{"formula": "rhombohedral NaLiBi2Te4", "sg": "R-3m", "xc": "DFT-r2SCAN", "static permittivity": 81.8}
{"formula": "hexagonal close-packed rhenium", "case": "under 2.5 GPa", "xc": "DFT-PBEsol", "resistivity times mean free path, ρλ (along c) [10⁻¹⁶ Ω m²]": 4.449}
{"formula": "CsTaNF3", "sg": "P-62m", "xc": "r2SCAN+rVV10", "net moment [μB per atom]": 0.00}
{"formula": "cubic Rb3W", "sg": "Fm-3m", "xc": "PET-OMAD-S (machine-learned potential)", "energy of formation [eV per atom]": 2.06}
{"formula": "trigonal ordered MnBr1.5Cl0.5", "sg": "P-3m1", "xc": "DFT-PBE", "largest atomic moment [μB]": 4.32, "magnetisation [T]": 0.37, "lead of parallel spins over the best other order [meV per magnetic atom]": -63}
{"formula": "defect pyrochlore RbFe2F6", "xc": "DFT-r2SCAN", "spin polarisation of a current along its best direction [%]": 0.0, "largest altermagnetic splitting [eV]": 0.00, "mean altermagnetic splitting [eV]": 0.000, "lead of the best altermagnetic order over the best other [meV per magnetic atom]": -4.1}
{"formula": "TiIn2", "sg": "I4/mmm", "xc": "DFT-r2SCAN", "volume [Å³ per atom]": 21.1}
{"formula": "orthorhombic CsCuHfS3", "sg": "Cmcm", "xc": "DFT-r2SCAN", "density [g/cm³]": 5.48, "energy above competing phases [meV/atom]": -87, "cohesive energy [eV/atom]": 4.79}
{"formula": "hexagonal NaAuSb", "sg": "P6_3mc", "xc": "DFT-r2SCAN", "volume [Å³ per atom]": 22.9}
{"formula": "α-lanthanum disulphide", "xc": "DFT-r2SCAN", "mean electron mass [electron masses]": 0.45}
{"formula": "AlB2-type titanium diboride", "sg": "P6/mmm", "xc": "DFT-PBEsol", "lattice constant a [Å]": 3.017, "lattice constant c [Å]": 3.186, "density [g/cm³]": 4.593, "mean distance to the nearest neighbour [Å]": 1.948, "mean distance from Ti to its 12 nearest neighbours [Å]": 2.361, "experimental value": "a = 3.028 Å (hexagonal), density 4.52 g/cm³ (AlB2 type, X-ray density)"}
{"formula": "orthorhombic cadmium(II) telluride (CdTe)", "sg": "Cmc2_1", "xc": "DFT-PBEsol", "shear modulus (Hill average) [GPa]": 13.61, "Young's modulus (Hill average) [GPa]": 36.80, "Poisson's ratio (Hill average)": 0.352, "longitudinal speed of sound in a polycrystal [km/s]": 3.200, "transverse speed of sound in a polycrystal [km/s]": 1.529, "elastic Debye temperature [K]": 157.7, "experimental value": "CdTe (F-43m): shear modulus 14.2 GPa, Poisson's ratio 0.4; CdTe (sphalerite, F-43m): Debye temperature 163 K (0 K); CdTe (zincblende, F-43m): Young's modulus 37 GPa, longitudinal speed of sound 3.4 km/s (300 K), transverse speed of sound 1.7 km/s (300 K)"}